DFT results

At the DFT-r2SCAN level, Ga₂GeO₄F₂ (Pnma) shows an electron effective mass of 0.35 m_0.
At the r2SCAN+U level, nickel tin fluoride (NiSnF₄) (P-1) shows a cell volume per atom of 13 Å³ per atom.
At the r2SCAN+rVV10 level, cesium lanthanum erbium selenide (Cs₃LaEr₂Se₆) (C2/m) shows a cell volume per atom of 33 Å³ per atom.
At the r2SCAN and HSE06 level, AgCuPO4 (P21/c) shows a largest ω_LO among the polar modes of 1122 1/cm.
According to MACE-MPA-0 (machine-learned potential), the Rh-Sn compound Rh₇Sn₃ (C2/m) (+3% strain applied along the [010] axis) has a total energy per atom referenced to zero strain of 5.542 meV per atom and a uniaxial stress (tension positive) of 3.620 GPa.
According to DFT-r2SCAN, Sc₃I₇Cl (Cm) has a T_ord (mean field) of 120 K, a θ_CW of 120 K and a magnon band width of 124 meV.
At the r2SCAN shifted to the HSE06 gap level, Ac2SF4 (R-3m) shows a direct absorption edge (α = 1 μm⁻¹) of 5.31 eV, a computed absorption edge offset above E_g of 0.02 eV, a direct absorption edge (α = 10 μm⁻¹) of 5.77 eV, an optical absorption coefficient for vertical transitions at a wavelength of 589 nm of 0.00 per μm and a η_max of an ideal 0.5 μm thick solar cell (direct transitions only) of 0.0 %.
At the r2SCAN+rVV10 level, Cs₂Hg₃I₈·H₂O (Cm) shows an E_hull of 0.0 meV per atom, an E_coh of 2.29 eV per atom, a mass density of 5.41 g/cm^3 and a formation enthalpy with spin-orbit coupling of -0.852 eV per atom.
According to r2SCAN+rVV10 and r2SCAN, SnGeSe2 (Pmc21) has a frequency of the most intense Raman mode of 143 1/cm, a strongest Raman peak area as % of total spectral area of 19, a Raman efficiency (strongest line) of 21000 ×10⁻⁹ per cm per sr, a Raman scattering efficiency integrated over the whole spectrum of 110000 ×10⁻⁹ per cm per sr and an orientationally averaged clamped-ion permittivity of 14.21.
According to DFT-r2SCAN, ordered Mg₀.₆Zn₀.₄ (Immm) has a width of the hyperbolic region of 0.00 eV and a mean imaginary part of the interband dielectric function from 800 to 2500 nm of 57.
At the r2SCAN with HSE06 band edges level, the crystalline Al₃Re–amorphous HfO₂ interface (remark: a learned potential made the glass; doubtful) shows a Schottky barrier height for holes of 4.312 eV.
At the HSE06+BSE level, monoclinic aluminum orthoniobate (C2/m) shows a binding energy of the lowest zero-momentum exciton of 1.091 eV, a lowest bright exciton energy of 4.435 eV and a refractive index n at 589 nm with electron-hole interaction of 2.084.
At the revPBE level, C15 ZrCr₂ shows a shear modulus (isotropic average) of 55.7 GPa, an orientation-averaged Young's modulus of 151 GPa, an orientation-averaged Poisson's ratio of 0.355, a single-crystal elastic constant C11 of 242 GPa, a single-crystal elastic constant C12 of 139 GPa and a single-crystal elastic constant C13 of 139 GPa.
At the DFT-r2SCAN level, barium aluminum silicide (BaAl₂Si₂) (I4/mmm) shows a spectral position of the reflectivity minimum of 580 nm and a reflectance at the dip of 54 %.
At the r2SCAN+rVV10 level, I4/mcm Ta2B(101) on F-43m GaN(110) (remark: this method failed a lab check: work of separation) shows a work of separation (WoS) of 3.70 J/m^2.
At the DFT-r2SCAN level, chalcopyrite copper aluminum selenide shows a G of 32 GPa and a modulus of elasticity of 83 GPa.
At the r2SCAN shifted to the HSE06 gap level, lithium americium oxide (Li₆AmO₆) (R-3m) shows a computed absorption edge offset above E_g of 0.68 eV, a direct absorption edge (α = 10 μm⁻¹) of 3.48 eV, an optical absorption coefficient for vertical transitions at a wavelength of 589 nm of 0.00 per μm and a η_max of an ideal 0.5 μm thick solar cell (direct transitions only) of 2.8 %.
At the DFT-PBEsol level, iron cobalt boride (FeCo₂B) (Pna2₁) shows a density of states N(E) averaged over approximately E_F ± 0.4 eV of 0.968 states/eV per atom, a spin polarization ratio near the Fermi energy of -38.04 %, a largest atomic spin magnetic moment of 2.034 μ_B and a mixing enthalpy with respect to Pnma Fe₃B and Pnma Co₃B of -6.260 meV per atom.
According to r2SCAN+rVV10, rubidium strontium indium antimonide (Rb₂SrInSb₂) (Ibam) has an abs(C_Q) for Sr of 19.8 MHz, a frequency of the uppermost Sr NQR line of 3.30 MHz, an EFG tensor eigenvalue V_zz for In of -3.14 ×10²¹ V/m², an electric field gradient asymmetry η at the indium nucleus of 0.02, an abs(C_Q) for In of 58.6 MHz and a frequency of the uppermost In NQR line of 9.77 MHz.
At the DFT-r2SCAN level, the crystalline Ru₃Pt–amorphous ZrO₂ interface, with 4.5 O/nm² at the interface (remark: a learned potential made the glass) shows a vacuum work function of the electrode cleaved from the insulator of 6.077 eV and a work of separation with slabs frozen at the interface geometry of 1.936 J/m^2.
At the r2SCAN+rVV10 level, Th5CdAs2Se2 (R-3m) shows a cell volume per atom of 27 Å³ per atom.
According to DFT (LDA), β-tin elemental silicon (remark: doubtful) has an absorption index k at 589 nm of 5.474.
According to DFT-PBEsol, the (11-20) facet of Ba-La-Pd-Ga compound BaLaPd₂Ga₂ (P-3m1) (6.8 Å thick film) has a mean nearest-neighbor separation of 2.728 Å, a slab thickness between the outermost nuclei of 5.234 Å and a minimum nearest-neighbour distance of 2.540 Å.
According to r2SCAN+rVV10, barium palladium arsenide (Ba₃Pd₂As₂) (Immm) has a stiffness matrix element C44 of 16.5 GPa, a stiffness matrix element C55 of 12.3 GPa and a stiffness matrix element C66 of 18.8 GPa.
At the DFT-r2SCAN level, rubidium copper fluoride (Rb₄CuF₇) (C2/m) shows a formation energy from the elements of -2.5 eV per atom.
At the r2SCAN + SOC level, mobile electrons in ZnInGaSe₃S (P1) shows a Seebeck coefficient (1e+18 cm⁻³ doping, 300 K) of -280 μV K⁻¹, a Seebeck coefficient (1e+19 cm⁻³ doping, 300 K) of -111 μV K⁻¹ and a Seebeck coefficient (1e+20 cm⁻³ doping, 300 K) of -30 μV K⁻¹.
According to r2SCAN+U, Ba2YNpO6 (C2/m) has an E_hull of 0.0 meV per atom and a mass density of 7.06 g/cm^3.
According to r2SCAN+rVV10 with HSE06 band edges, a PbI₂/MoSeTe van der Waals heterostructure (remark: this method failed a lab check: barrier for holes) has a valence band offset ΔE_v (positive if lower in PbI₂) of 1.80 eV.
According to DFT-r2SCAN, Y4Sb3S (Pmm2) (+1.5% biaxial strain in the (100) plane, other dimensions held) has a mean nearest-neighbor separation of 3.067 Å, a shortest bond length from Y to its first coordination sphere of 3.044 Å and a maximum distance from Y to its first-shell neighbors of 3.166 Å.
According to DFT-r2SCAN, Na₄Cd₂Si₃O₁₀ (C2/c) has a stiffness matrix element C46 of 2.3 GPa.
At the r2SCAN+rVV10 level, ZrSeS (P3m1) shows an electron effective mass of 0.68 m_0.
According to PET-MAD-S 1.6 (machine-learned potential), LaPdAsF (P4/nmm) (remark: doubtful: it relaxed to a cell whose proportions differ from the given one's by over 8%) has a modulus of rigidity (Hill average) of 38.50 GPa, an E_Hill of 101.9 GPa, a single-crystal elastic constant C11 of 167.0 GPa, a single-crystal elastic constant C12 of 70.89 GPa, a single-crystal elastic constant C13 of 81.23 GPa and a single-crystal elastic constant C33 of 98.36 GPa.